1. HfBr2 (hafnium(II) bromide) (space group P-3m1): rev-vdW-DF2 unit-cell volume (Z = 1) 72.21 Å³
2. Co5Pt3Ge4 (space group Pm): PBEsol unit-cell volume (12 atoms) 152.6 Å³, volume per atom 12.72 Å³
3. AcBiOSe2 (space group P4/nmm): r2SCAN+rVV10 unit-cell volume (10 atoms) 260.0 Å³, volume per atom 26.00 Å³
4. C15 HfNi2: PBE unit-cell volume (Z = 8) 331.7 Å³
5. Pd3PtIn4 (space group Pm): PET-MAD-S 1.6 (machine-learned potential) unit-cell volume (Z = 1) 146.1 Å³, volume per atom 18.26 Å³
6. CuSi2P3 (space group Cm): r2SCAN unit-cell volume (12 atoms) 214.2 Å³, volume per atom 17.85 Å³
7. L12 FeNi3 (space group Pm-3m): optB88-vdW unit-cell volume 44.24 Å³, number of formula units Z 1
8. B12Ge2C (space group Cm): MACE-MPA-0 (machine-learned potential) unit-cell volume 281.5 Å³, number of formula units Z 2